{"compound": "monoclinic Sc₂BN₃", "space_group": "C2/m", "method": "PET-OMat-S (machine-learned potential)", "volume of the unit cell (Z = 4) [Å³]": 254.8}
{"compound": "orthorhombic Cs₃NbTe₂S₂", "space_group": "Fmm2", "method": "r2SCAN+rVV10", "unit cell volume [Å³]": 1354, "number of formula units Z": 4}
{"compound": "hexagonal Sc₂InGaS₆", "space_group": "P6̄m2", "method": "PBEsol", "unit cell volume [Å³]": 215.9, "number of atoms in the cell": 10}
{"compound": "Co2PtNi", "space_group": "P4/mmm", "method": "PBEsol", "cell volume V [Å³]": 46.82, "number of formula units Z": 1}
{"compound": "hexagonal Ti", "space_group": "P6/mmm", "method": "GFN1-xTB (tight binding)", "volume of the unit cell (3 atoms) [Å³]": 54.79}
{"compound": "CaNi5Si3", "space_group": "Cmcm", "method": "r2SCAN", "volume of the unit cell [Å³]": 489.2, "number of atoms in the cell": 36}
{"compound": "In5AsP4", "space_group": "I-4", "method": "r2SCAN+rVV10", "volume of the unit cell (20 atoms) [Å³]": 519.6}
{"compound": "TaNbAs2", "space_group": "Cm", "method": "PET-OMAD-S (machine-learned potential)", "volume of the conventional unit cell [Å³]": 279.3, "number of atoms in the cell": 16}
{"compound": "orthorhombic SiC", "space_group": "Imm2", "method": "r2SCAN+rVV10", "cell volume V (Z = 4) [Å³]": 89.93}
{"compound": "monoclinic Mo₂S₃", "space_group": "P2₁/m", "method": "r2SCAN+D4", "unit-cell volume (Z = 2) [Å³]": 164.8, "volume per atom [Å³]": 16.48}
{"compound": "cubic NbRh₂Al", "space_group": "Fm3̄m", "method": "HSE06", "cell volume [Å³]": 236.2, "number of atoms in the cell": 16}
{"compound": "LaPd4Ag", "space_group": "F-43m", "method": "r2SCAN", "conventional cell volume [Å³]": 441.3, "number of formula units Z": 4}
{"compound": "rhombohedral MgSiSe₃", "space_group": "R3̄", "method": "PBEsol", "unit-cell volume (hexagonal axes, 30 atoms) [Å³]": 629.4}
{"compound": "wurtzite GaP", "space_group": "P63mc", "method": "r2SCAN+D3(BJ)-ATM", "cell volume (Z = 2) [Å³]": 80.16}
{"compound": "2H-WS2", "space_group": "P63/mmc", "method": "r2SCAN+D4", "conventional cell volume [Å³]": 109.3, "number of atoms in the cell": 6, "volume per atom [Å³]": 18.22}
{"compound": "tetragonal TiPdAu", "space_group": "I4mm", "method": "r2SCAN", "unit cell volume [Å³]": 95.78, "number of atoms in the cell": 6}